Within r2SCAN+rVV10, InGa2AlO6 (Pna21, no. 33) is found to have a DOS effective mass of electrons mde of 0.28 m_0, a density of states effective mass of holes mdh of 16.01 m_0, a minimum CB to CB+1 separation ΔE_min around the CBM of 2.13 eV, an effective electron mass mn* in the direction of lowest mass of 0.28 m_0, a m*e along the heaviest axis of 0.29 m_0 and a magnitude of the exchange splitting of the conduction band edge of 0.00 eV.
NaAlS2 (R-3m, no. 166) was studied in r2SCAN+rVV10, without spin-orbit coupling, at 300 K, where its DOS effective mass of electrons mde equals 1.01 m_0 and its density of states effective mass of holes mdh equals 5.75 m_0.